DFT (r2SCAN) gives Hf4NSe5 [C2/m] a bulk modulus B of 70 GPa. DFT (r2SCAN) predicts that Ag2B2S2TeSe [#5] has a hole eff. mass (directional harmonic avg.) of 0.544 m_e. DFT (r2SCAN) gives Ca2Hf3S8 [C2/m] (at 600 K) a median mean free path of heat-carrying phonons of 31 nm, a median velocity of the phonons responsible for heat conduction of 2.3 km s⁻¹ and a median phonon lifetime (heat-carrying modes) of 13 ps. r2SCAN+rVV10 gives (O2)2Al4(F2)F14 [Pm] a theoretical VBM–CBM gap of 0.3 eV. r2SCAN+rVV10 gives K2BaCaCl6 [P21/c] an electron effective mass of 0.45 m_e. DFT (r2SCAN) predicts that Ti2MnRh2CuAl2 [#115] has an unscreened intraband plasma energy of 3.21 eV, a lowest bare plasma energy over all polarisations of 2.97 eV, a lowest bulk plasmon energy of 17.04 eV, an opaque-surface solar absorptance α_sol of 47 %, a luminous transmittance T_lum for a 10 nm thin film of 17 % and a spectral width of the indefinite-permittivity range of 0.00 eV. TM predicts that ScAlF6 [#225] (remark: doubtful) has an electron effective mass of 6.35 m_e. PET-OMat-S (machine-learned potential) predicts that HfZrCoNi [#38] (biaxially strained by +1% in the (001) plane) (remark: without LO-TO splitting) has a highest-frequency Γ mode without LO–TO splitting of 210 cm-1.